Calculated properties

r2SCAN+U run on HfCu2O3 [P63cm, hexagonal] finished: theoretical density = 7.25 g cm⁻³, decomposition energy ΔEd (compound minus competing phases) = 84 meV atom⁻¹
r2SCAN run on Al2Ru2Ti [I4/mmm, tetragonal] finished: theoretical density = 7.21 g cm⁻³, decomposition energy ΔEd (compound minus competing phases) = -28 meV atom⁻¹, atomisation energy per atom = 5.72 eV atom⁻¹, electronic density of states at the Fermi level N(EF) = 0.01 per eV per atom
r2SCAN run on D019 Ni3Zr finished: theoretical density = 8.66 g cm⁻³, decomposition energy ΔEd (compound minus competing phases) = -31 meV atom⁻¹, atomisation energy per atom = 5.33 eV atom⁻¹, electronic density of states at the Fermi level N(EF) = 0.32 per eV per atom [experiment: density 8.3 g/cm³]
r2SCAN run on NaRbO6 [C2/m, monoclinic] finished: theoretical density = 2.816 g cm⁻³, mean nearest-neighbour (NN) spacing = 1.616 angstrom, length of lattice vector a = 6.825 angstrom, b-axis length = 5.428 angstrom, lattice parameter c = 6.533 angstrom, conventional unit cell angle β = 94.86 degrees
r2SCAN run on NbZnF6 [P21/c, monoclinic] finished: theoretical density = 4.95 g cm⁻³, decomposition energy ΔEd (compound minus competing phases) = 23 meV atom⁻¹, atomisation energy per atom = 4.64 eV atom⁻¹
r2SCAN+rVV10 run on non-crystalline La–Si–O (18.2 at.% La, 18.2 at.% Si and 63.6 at.% O) (remark: a learned potential made the glass) finished: mass per unit volume = 4.69 g cm⁻³
r2SCAN+rVV10 run on non-crystalline Ta0.64Nb0.27Si0.09O2.455 (remark: a learned potential made the glass) finished: mass per unit volume = 6.27 g cm⁻³
r2SCAN+rVV10 run on Zn2MgN2 [P-3m1, trigonal] finished: theoretical density = 5.65 g cm⁻³, decomposition energy ΔEd (compound minus competing phases) = 23 meV atom⁻¹, atomisation energy per atom = 3.32 eV atom⁻¹
r2SCAN run on TaW4MoC6 [P3m1] finished: theoretical density = 11.71 g cm⁻³, mean nearest-neighbour (NN) spacing = 2.000 angstrom, length of lattice vector a = 3.159 angstrom, lattice parameter c = 17.80 angstrom, avg. NN distance at the C site (4 neighbors) = 2.048 angstrom
r2SCAN+rVV10 run on C4H8CaO10P2 [P2/c, monoclinic] finished: theoretical density = 2.15 g cm⁻³
r2SCAN+rVV10 run on GdSbBr6 [C2, monoclinic] finished: theoretical density = 4.57 g cm⁻³, decomposition energy ΔEd (compound minus competing phases) = 23 meV atom⁻¹, atomisation energy per atom = 3.36 eV atom⁻¹
r2SCANh run on MoLa15O16Se4S8 [Pmm2, orthorhombic] finished: theoretical density = 5.55 g cm⁻³, decomposition energy ΔEd (compound minus competing phases) = 76 meV atom⁻¹
r2SCAN run on La2YSn2 [P4/mbm] finished: theoretical density = 6.25 g cm⁻³
r2SCAN+rVV10 run on CuAlGeS4 [I-4] finished: theoretical density = 3.50 g cm⁻³, decomposition energy ΔEd (compound minus competing phases) = -5 meV atom⁻¹, atomisation energy per atom = 4.19 eV atom⁻¹ [experiment: CuAlGeS4 (tetragonal): density 3.35 g/cm³ (directly measured)]
r2SCAN+rVV10 run on non-crystalline B0.32Ge0.23Zr0.23Si0.22O1.84 (remark: a learned potential made the glass) finished: density (d) = 3.311 g cm⁻³, E = 55.509 GPa, mean coordination of the cations = 4.124, bond length averaged over all bonds = 1.739 angstrom, formation energy = -2.673 eV atom⁻¹
r2SCAN+rVV10 run on HgCu3Li8Ge4 [P-43m, cubic] finished: theoretical density = 5.63 g cm⁻³, decomposition energy ΔEd (compound minus competing phases) = 5 meV atom⁻¹, atomisation energy per atom = 2.97 eV atom⁻¹, electronic density of states at the Fermi level N(EF) = 0.24 per eV per atom
r2SCAN+rVV10 run on non-crystalline Ge0.25Sb0.42Te0.33 (remark: a learned potential made the glass) finished: density (d) = 5.849 g cm⁻³, E = 30.154 GPa, average atomic coordination = 3.017, bond length averaged over all bonds = 2.781 angstrom, formation energy = 0.084 eV atom⁻¹
r2SCAN run on HfAg3F8 [Pm-3m, cubic] finished: theoretical density = 6.75 g cm⁻³
r2SCAN run on MnGeTe2 [R-3m, rhombohedral] finished: theoretical density = 6.13 g cm⁻³, decomposition energy ΔEd (compound minus competing phases) = 94 meV atom⁻¹, atomisation energy per atom = 3.15 eV atom⁻¹
r2SCAN run on Ti4ScN6 [Cmcm, orthorhombic] finished: theoretical density = 4.80 g cm⁻³, decomposition energy ΔEd (compound minus competing phases) = 5 meV atom⁻¹, atomisation energy per atom = 6.52 eV atom⁻¹, electronic density of states at the Fermi level N(EF) = 0.15 per eV per atom
r2SCAN+rVV10 run on Sn2NaTe3 [C2/m, monoclinic] finished: theoretical density = 5.84 g cm⁻³, decomposition energy ΔEd (compound minus competing phases) = 10 meV atom⁻¹, atomisation energy per atom = 3.08 eV atom⁻¹, electronic density of states at the Fermi level N(EF) = 0.44 per eV per atom
r2SCAN+rVV10 run on non-crystalline Zn0.72In0.28O1.14 (remark: a learned potential made the glass) finished: density (d) = 6.027 g cm⁻³, E = 99.724 GPa, mean coordination of the cations = 4.514, bond length averaged over all bonds = 2.041 angstrom, formation energy = -1.607 eV atom⁻¹
r2SCAN+rVV10 run on Mg2Ca3Ba2 [I4/mmm, tetragonal] finished: theoretical density = 2.51 g cm⁻³, decomposition energy ΔEd (compound minus competing phases) = 25 meV atom⁻¹, atomisation energy per atom = 2.14 eV atom⁻¹, electronic density of states at the Fermi level N(EF) = 0.87 per eV per atom
PBEsol run on CdTi2C [P63/mmc, hexagonal] finished: theoretical density = 6.28 g cm⁻³, decomposition energy ΔEd (compound minus competing phases) = 18 meV atom⁻¹, electronic density of states at the Fermi level N(EF) = 0.56 per eV per atom
r2SCAN run on Sn2MnZr3Hf3 [P-62m, hexagonal] finished: theoretical density = 9.39 g cm⁻³
PBEsol run on CuCo5Ni2 [Cmmm, orthorhombic] finished: theoretical density = 9.411 g cm⁻³, mean nearest-neighbour (NN) spacing = 2.427 angstrom, length of lattice vector a = 4.885 angstrom, b-axis length = 7.028 angstrom, lattice parameter c = 4.889 angstrom, avg. NN distance at the Ni site (12 neighbors) = 2.457 angstrom
r2SCAN run on AlMo3V4 [P4/mmm, tetragonal] finished: theoretical density = 7.52 g cm⁻³, decomposition energy ΔEd (compound minus competing phases) = 42 meV atom⁻¹, atomisation energy per atom = 5.06 eV atom⁻¹, electronic density of states at the Fermi level N(EF) = 0.55 per eV per atom
r2SCAN run on Ga5Ge2 [Cmc21, orthorhombic] finished: theoretical density = 5.08 g cm⁻³, decomposition energy ΔEd (compound minus competing phases) = 7 meV atom⁻¹, atomisation energy per atom = 3.13 eV atom⁻¹
r2SCAN run on Na5CuN2 [I4/mmm] finished: theoretical density = 1.866 g cm⁻³, mean nearest-neighbour (NN) spacing = 2.162 angstrom, length of lattice vector a = 6.710 angstrom, lattice parameter c = 8.165 angstrom, average distance d_avg from Cu to the 2 nearest atoms = 1.845 angstrom, average distance d_avg from Na to the 2 nearest atoms = 2.352 angstrom
r2SCAN+U run on Mn8Ca3NaO16 [Pm, monoclinic] finished: theoretical density = 4.66 g cm⁻³, decomposition energy ΔEd (compound minus competing phases) = 44 meV atom⁻¹
r2SCAN+rVV10 run on non-crystalline Al0.58Si0.42O1.71 (remark: a learned potential made the glass) finished: mass per unit volume = 2.76 g cm⁻³
r2SCAN run on Zr16Bi15YO56 [R-3m, rhombohedral] finished: theoretical density = 7.41 g cm⁻³, decomposition energy ΔEd (compound minus competing phases) = 65 meV atom⁻¹, atomisation energy per atom = 5.91 eV atom⁻¹